[SevenNet-l3i5+D3(BJ) (machine-learned potential)] TiGe2O6 in C2: unit cell volume = 272.6 Å³, number of atoms in the cell = 18, volume per atom = 15.14 Å³
[r2SCAN] SiO2 in P4122: unit cell volume = 172.4 Å³, number of formula units Z = 4
[MACE-MPA-0 (machine-learned potential)] wolframite-type scandium tantalate: unit cell volume (Z = 2) = 143.7 Å³
[r2SCAN+rVV10] Hg2Sn in No. 164: unit cell volume = 74.55 Å³, number of formula units Z = 1
[PET-OMat-S (machine-learned potential)] ordered V3Sn0.5Si0.5 in No. 200: unit cell volume = 113.4 Å³, number of atoms in the cell = 8
[GFN1-xTB (tight binding)] Ti2CN in P3m1: unit cell volume = 114.2 Å³, number of atoms in the cell = 12, volume per atom = 9.519 Å³
[r2SCAN] RbMoF6 in No. 148: unit cell volume (hexagonal axes, 24 atoms) = 383.1 Å³, volume per atom = 15.96 Å³
[OFR2] Sc2CdGa in Fm-3m: unit cell volume (Z = 4) = 315.4 Å³, volume per atom = 19.71 Å³